DFT results

| Crystal | Space group | Theory | Result |
|---|---|---|---|
| ZnHfN2 | R-3m | DFT-r2SCAN | unit cell volume (hexagonal axes) 133.0 Å³; number of atoms in the cell 12; volume per atom 11.08 Å³ |
| CdHgSe2 | P3m1 | PET-OMat-S (machine-learned potential) | unit cell volume 242.9 Å³; number of formula units Z 2; volume per atom 30.37 Å³ |
| In4GaSb5 | R-3m | DFT-r2SCAN | unit cell volume (hexagonal axes) 819.0 Å³; number of formula units Z 3 |
| PbAg2O2 | I4_1/amd | MACE-MPA-0 (machine-learned potential) | unit cell volume 352.1 Å³; number of atoms in the cell 20; volume per atom 17.60 Å³ |
| Ba2Ca2As2O | I4/mmm | MACE-MPA-0 (machine-learned potential) | unit cell volume 387.5 Å³; number of atoms in the cell 14; volume per atom 27.68 Å³ |
| ordered Sn0.25Ge0.25Si0.5O2 | Cmm2 | rigid-ion Morse (force field) | unit cell volume (24 atoms) 227.3 Å³ |
| ScZrCu2 | P4/mmm | DFT-r2SCAN | unit cell volume (Z = 1) 68.52 Å³ |
| LuSc3Mn4Si4 | Pm | DFT-r2SCAN | unit cell volume 202.6 Å³; number of atoms in the cell 12; volume per atom 16.88 Å³ |